{"compound": "PrFeSi", "space_group": "P4/nmm, no. 129", "method": "r²SCAN", "elastic constant (C11) [GPa]": 138, "elastic constant (C12) [GPa]": 36.1, "elastic constant (C13) [GPa]": 57.7, "elastic constant (C33) [GPa]": 93.3, "elastic constant (C44) [GPa]": 30.4, "elastic constant (C66) [GPa]": 64.4}
{"compound": "Sc8Te", "space_group": "P-62m, no. 189", "method": "r²SCAN", "elastic constant (C11) [GPa]": 114, "elastic constant (C12) [GPa]": 36.0, "elastic constant (C13) [GPa]": 31.9, "elastic constant (C33) [GPa]": 117, "elastic constant (C44) [GPa]": 48.8}
{"compound": "NiAs2O6", "space_group": "P-31m, no. 162", "method": "r2SCAN+U", "elastic constant (C11) [GPa]": 406, "elastic constant (C12) [GPa]": 165, "elastic constant (C13) [GPa]": 75.5, "elastic constant (C33) [GPa]": 229, "elastic constant (C44) [GPa]": 70.3, "elastic constant (C15) [GPa]": 0.0}
{"compound": "Ta5Pd", "space_group": "Cmmm, no. 65", "method": "r²SCAN", "elastic constant (C44) [GPa]": 80.0, "elastic constant (C55) [GPa]": 62.0, "elastic constant (C66) [GPa]": 67.5}
{"compound": "Fe2Pd5Au2", "space_group": "C2/m, no. 12", "method": "r²SCAN", "elastic constant (C46) [GPa]": 5.5}
{"compound": "La2Ni2GeSi", "space_group": "P-6m2, no. 187", "method": "r²SCAN", "elastic constant (C11) [GPa]": 141, "elastic constant (C12) [GPa]": 92.8, "elastic constant (C13) [GPa]": 62.5, "elastic constant (C33) [GPa]": 133, "elastic constant (C44) [GPa]": 32.4}
{"compound": "Mg2MnHfO6", "space_group": "R3, no. 146", "method": "r2SCAN+U", "elastic constant (C15) [GPa]": -9.7}
{"compound": "MnCr2Se6", "space_group": "C2/m, no. 12", "method": "r2SCAN+rVV10", "elastic constant (C11) [GPa]": 51.7, "elastic constant (C12) [GPa]": 34.1, "elastic constant (C13) [GPa]": 34.3, "elastic constant (C22) [GPa]": 105, "elastic constant (C23) [GPa]": 27.7, "elastic constant (C33) [GPa]": 92.1}
{"compound": "La2WO6", "space_group": "P2/c, no. 13", "method": "r²SCAN", "elastic constant (C46) [GPa]": -1.2}
{"compound": "FeAgAl2", "space_group": "P4/mmm, no. 123", "method": "r²SCAN", "elastic constant (C11) [GPa]": 203, "elastic constant (C12) [GPa]": 74.2, "elastic constant (C13) [GPa]": 101, "elastic constant (C33) [GPa]": 134, "elastic constant (C44) [GPa]": 85.1, "elastic constant (C66) [GPa]": 104}
{"compound": "AgBi2SbO6", "space_group": "R3, no. 146", "method": "r²SCAN", "remark": "elastically unstable", "elastic constant (C15) [GPa]": 14.9}
{"compound": "cobalt arsenate (Co3(AsO4)2)", "space_group": "P21/c, no. 14", "method": "r2SCAN+U", "elastic constant (C44) [GPa]": 41.9, "elastic constant (C55) [GPa]": 44.5, "elastic constant (C66) [GPa]": 57.5, "elastic constant (C15) [GPa]": 15.5, "elastic constant (C25) [GPa]": 6.4, "elastic constant (C35) [GPa]": 4.9}
{"compound": "Ba2SrFe2O6", "space_group": "I4/mmm", "method": "r2SCAN+U", "elastic constant (C11) [GPa]": 180, "elastic constant (C12) [GPa]": 121, "elastic constant (C13) [GPa]": 57.2, "elastic constant (C33) [GPa]": 171, "elastic constant (C44) [GPa]": 44.3, "elastic constant (C66) [GPa]": 105}
{"compound": "C12H12N2O16Yb2", "space_group": "P-1", "method": "r2SCAN+rVV10", "elastic constant (C24) [GPa]": 6.9, "elastic constant (C25) [GPa]": -14.9, "elastic constant (C26) [GPa]": -14.4, "elastic constant (C34) [GPa]": 3.0, "elastic constant (C35) [GPa]": -20.7, "elastic constant (C36) [GPa]": 9.3}
{"compound": "Rh6SnSb", "space_group": "Fm-3m, no. 225", "method": "r²SCAN", "elastic constant (C11) [GPa]": 318, "elastic constant (C12) [GPa]": 178, "elastic constant (C44) [GPa]": 123}
{"compound": "BaCaPdO3", "space_group": "C2/m, no. 12", "method": "r²SCAN", "elastic constant (C46) [GPa]": 12.5}
{"compound": "B2S2O9", "space_group": "C2, no. 5", "method": "r2SCAN+rVV10 and r2SCAN", "elastic constant (C44) [GPa]": 36.6, "elastic constant (C55) [GPa]": 37.7, "elastic constant (C66) [GPa]": 67.3, "elastic constant (C15) [GPa]": 7.7, "elastic constant (C25) [GPa]": -27.8, "elastic constant (C35) [GPa]": -1.6}
{"compound": "Hf2V3Ga", "space_group": "R-3m, no. 166", "method": "r²SCAN", "elastic constant (C11) [GPa]": 161, "elastic constant (C12) [GPa]": 75.8, "elastic constant (C13) [GPa]": 84.8, "elastic constant (C33) [GPa]": 248, "elastic constant (C44) [GPa]": 69.2, "elastic constant (C14) [GPa]": 15.6}
{"compound": "Ti2WPt", "space_group": "P4/mmm, no. 123", "method": "r²SCAN", "elastic constant (C11) [GPa]": 273, "elastic constant (C12) [GPa]": 210, "elastic constant (C13) [GPa]": 143, "elastic constant (C33) [GPa]": 330, "elastic constant (C44) [GPa]": 70.4, "elastic constant (C66) [GPa]": 78.7}
{"compound": "YVFe11", "space_group": "Imm2, no. 44", "method": "r²SCAN", "elastic constant (C44) [GPa]": 66.2, "elastic constant (C55) [GPa]": 74.5, "elastic constant (C66) [GPa]": 84.4}
{"compound": "Ag3TaS4", "space_group": "P-43m, no. 215", "method": "r2SCAN+rVV10 and r2SCAN", "elastic constant (C11) [GPa]": 56.6, "elastic constant (C12) [GPa]": 10.7, "elastic constant (C44) [GPa]": 5.9}
{"compound": "Ti4AlC2Bi", "space_group": "P-6m2, no. 187", "method": "r²SCAN", "elastic constant (C11) [GPa]": 271, "elastic constant (C12) [GPa]": 92.9, "elastic constant (C13) [GPa]": 62.3, "elastic constant (C33) [GPa]": 239, "elastic constant (C44) [GPa]": 84.9}
{"compound": "C14H26NiO6", "space_group": "P-1, no. 2", "method": "r2SCAN+rVV10", "elastic constant (C24) [GPa]": -1.9, "elastic constant (C25) [GPa]": -1.3, "elastic constant (C26) [GPa]": 1.3, "elastic constant (C34) [GPa]": 0.7, "elastic constant (C35) [GPa]": 2.5, "elastic constant (C36) [GPa]": -1.4}
{"compound": "Cs2PbO2", "space_group": "P-1", "method": "r2SCAN+rVV10", "elastic constant (C45) [GPa]": 0.6, "elastic constant (C46) [GPa]": 0.8, "elastic constant (C56) [GPa]": 0.3}
{"compound": "RhUS3", "space_group": "Pnma, no. 62", "method": "r²SCAN", "elastic constant (C44) [GPa]": 38.9, "elastic constant (C55) [GPa]": 37.0, "elastic constant (C66) [GPa]": 58.2}
{"compound": "Al2C", "space_group": "P-3m1, no. 164", "method": "r²SCAN", "elastic constant (C11) [GPa]": 365, "elastic constant (C12) [GPa]": 58.9, "elastic constant (C13) [GPa]": 40.7, "elastic constant (C33) [GPa]": 234, "elastic constant (C44) [GPa]": 67.1, "elastic constant (C14) [GPa]": 27.3}
{"compound": "Sr2CaSnO", "space_group": "P4/mmm, no. 123", "method": "r2SCAN+rVV10", "elastic constant (C11) [GPa]": 113, "elastic constant (C12) [GPa]": 18.8, "elastic constant (C13) [GPa]": 30.3, "elastic constant (C33) [GPa]": 99.7, "elastic constant (C44) [GPa]": 51.9, "elastic constant (C66) [GPa]": 37.2}
{"compound": "CaRu(PO4)2", "space_group": "C2/m, no. 12", "method": "r²SCAN", "elastic constant (C44) [GPa]": 78.1, "elastic constant (C55) [GPa]": 54.4, "elastic constant (C66) [GPa]": 49.1, "elastic constant (C15) [GPa]": -27.5, "elastic constant (C25) [GPa]": -24.8, "elastic constant (C35) [GPa]": -11.9}
{"compound": "Ca2In3Sn3", "space_group": "Pmmm, no. 47", "method": "r²SCAN", "elastic constant (C44) [GPa]": 12.9, "elastic constant (C55) [GPa]": 19.0, "elastic constant (C66) [GPa]": 17.0}
{"compound": "CuAu-ordered copper aluminum diselenide", "method": "r2SCAN+rVV10", "elastic constant (C11) [GPa]": 118, "elastic constant (C12) [GPa]": 15.6, "elastic constant (C13) [GPa]": 14.8, "elastic constant (C33) [GPa]": 25.2, "elastic constant (C44) [GPa]": 13.7, "elastic constant (C66) [GPa]": 10.8}
{"compound": "Mg2Ga2Te5", "space_group": "P-3m1", "method": "r2SCAN+rVV10", "elastic constant (C11) [GPa]": 72.5, "elastic constant (C12) [GPa]": 28.5, "elastic constant (C13) [GPa]": 13.2, "elastic constant (C33) [GPa]": 48.2, "elastic constant (C44) [GPa]": 13.4, "elastic constant (C14) [GPa]": 1.3}
{"compound": "Sc3Bi2Te", "space_group": "C2/m, no. 12", "method": "r2SCAN+rVV10", "elastic constant (C46) [GPa]": 18.7}